Computed values

Within DFT-r2SCAN, LaNbO₃(TeO₃) (P1̄, no. 2) is found to have a shear elastic modulus of 42.4 GPa, a modulus of elasticity in tension of 110 GPa, a Poisson's ratio (μ) of 0.30, a density of 5.78 g/cm³, a bulk modulus of elasticity of 86.7 GPa and a universal anisotropy of 1.0. SrNi4C2 (Cmmm) was studied in DFT-r2SCAN, where its shear elastic modulus equals 63.8 GPa, its modulus of elasticity in tension equals 162 GPa, its Poisson's ratio (μ) equals 0.27, its density equals 6.71 g/cm³, its bulk modulus of elasticity equals 116 GPa and its universal anisotropy equals 0.82. Within DFT-r2SCAN, TiCo4Al3 (R-3m) is found to have a shear elastic modulus of 120 GPa and a modulus of elasticity in tension of 294 GPa. Within DFT-r2SCAN, BaYHO₂ (P3₂21, no. 154) is found to have a shear elastic modulus of 45 GPa and a modulus of elasticity in tension of 115 GPa. Co3Ni8 (C2/m) was studied in DFT-PBEsol, where its shear elastic modulus equals 118 GPa and its modulus of elasticity in tension equals 302 GPa. Within DFT-r2SCAN, Ge2NbN4 (P63/mmc) is found to have a shear elastic modulus of 72 GPa and a modulus of elasticity in tension of 176 GPa. Ti₇Ni₃ (P6₃mc, no. 186) was studied in DFT-r2SCAN, where its shear elastic modulus equals 37 GPa and its modulus of elasticity in tension equals 101 GPa. Hg3SeS2 (Cmc21) was studied in r2SCAN+rVV10, where its shear elastic modulus equals 12.8 GPa, its modulus of elasticity in tension equals 35.9 GPa, its Poisson's ratio (μ) equals 0.40, its density equals 7.72 g/cm³, its bulk modulus of elasticity equals 58.3 GPa and its universal anisotropy equals 0.34.